Computed values

compound & space group & system & measured & functional & result \\
\hline
ordered Sr$_{0.75}$Ca$_{0.25}$HfO$_{3}$ & Pm & n-type carriers & - & HSE06 with spin–orbit coupling & S (300 K, doping 1e+18 cm⁻³) -464 uV/K; S (300 K, doping 1e+19 cm⁻³) -271 uV/K; S (300 K, doping 1e+20 cm⁻³) -117 uV/K; S (300 K, doping 1e+21 cm⁻³) -47 uV/K \\
Ba$_{4}$Nb$_{2}$TeO$_{12}$ & R3m & $\mathrm{Sb_{Te}}$ & - & r²SCAN with HSE06 band edges & unpaired electron count at charge +1 0.00; unpaired electron count at charge 0 1; unpaired electron count at charge -1 0.00 \\
AcHICl & R3m & - & - & r²SCAN+rVV10 & one-dimensional rms displacement of Ac atoms at 298 K 0.110 Å; one-dimensional rms displacement of H atoms at 298 K 0.170 Å; one-dimensional rms displacement of I atoms at 298 K 0.129 Å; one-dimensional rms displacement of Cl atoms at 298 K 0.130 Å \\
CaAl$_{4}$Te$_{7}$ & Pmn2$_{1}$ & - & - & r²SCAN+rVV10 & zz component of the Ca electric-field-gradient tensor in its principal axis system -1.73 ×10²¹ V/m²; η of the EFG at Ca 0.87; magnitude of e²qQ/h at the Ca site 1.70 MHz; highest Ca NQR frequency 0.335 MHz \\
Zn3SbTe2 & Cmc21 & - & - & r²SCAN+rVV10 & bulk modulus 51 GPa \\
Mg$_{4}$ZrAu$_{5}$ & P4/mmm & - & - & DFT (r2SCAN) & magnetic moment on the zirconium atom 0.44 μB \\
Tl$_{3}$Cu$_{3}$Ta$_{2}$S$_{8}$ & C2 & $\mathrm{Cu_{Ta}}$, in the growth limit that most favours this defect & - & r²SCAN+rVV10 with HSE06 band edges & ΔE$_{f}$(q = -3) with the Fermi energy at the VBM 5.32 eV; ΔE$_{f}$(q = -4) with the Fermi energy at the VBM 7.23 eV \\
In$_{2}$AsBi & I$\bar{4}$2d & - & - & DFT (PBEsol) & lowest optical-branch frequency at the BZ center (negative for an imaginary mode) 28.81 1/cm \\
CsRb2BiI6 & R3 & - & - & r²SCAN+rVV10 & zz component of the Cs electric-field-gradient tensor in its principal axis system 3.90 ×10²¹ V/m²; η of the EFG at Cs 0.00; magnitude of e²qQ/h at the Cs site 0.323 MHz; highest Cs NQR frequency 0.069 MHz; zz component of the Bi electric-field-gradient tensor in its principal axis system -0.56 ×10²¹ V/m²; η of the EFG at Bi 0.00 \\
RbAuO & I4/mmm & - & - & B3LYP & elastic stiffness c44 6.90 GPa; ν$_{H}$ 0.316; longitudinal wave velocity of the polycrystalline aggregate 2.515 km s⁻¹; transverse wave speed c$_{T}$ in a polycrystalline solid 1.304 km s⁻¹; Debye temperature from elastic constants 146.9 K \\
Sr$_{4}$Pd & I4/mmm & - & - & r²SCAN+rVV10 & Sr-4d N(E$_{F}$) per eV per Sr atom 0.65; Pd-4d N(E$_{F}$) per eV per Pd atom 0.045 \\
La$_{3}$RhAg$_{2}$In$_{3}$ & P31m & $\mathrm{Zn_{In}}$, site fraction 1/9 & - & r²SCAN+SOC & electronic DOS in a window of about ±0.4 eV centered on the Fermi energy 0.832 states/eV per atom \\
Hf on Cd2SeTe(001) & - & - & - & DFT (r2SCAN) & interface energy E$_{int}$ -0.313 J/m² \\
potassium calcium fluoride & Pm$\bar{3}$m & - & KCaF3 (Pnma): density 2.67 g/cm³ (single crystal, laser host, lightly Yb-doped) & DFT (r2SCAN) & E$_{hull}$ 30 meV per atom; cohesive energy E$_{c}$ 4.80 eV per atom; crystallographic density D$_{x}$ 2.62 g/cm3 \\
Ba$_{2}$ZnBi$_{2}$(110)/MgB$_{7}$(011) heterojunction & - & - & - & r²SCAN+rVV10 with HSE06 band edges & VBO (film − the substrate) 1.03 eV; CBO (film − the substrate) -1.09 eV \\
Mn$_{4}$VS$_{5}$ & I4/m & - & - & r²SCAN+rVV10 & bulk modulus 88 GPa \\